formula, space group, theory, result
V6IrNi, Pm-3, SCAN, volume of the unit cell (Z = 1) 102.9 Å³
SrPbTi2O6, Fm-3m, PET-OMAD-S (machine-learned potential), conventional cell volume (Z = 4) 476.5 Å³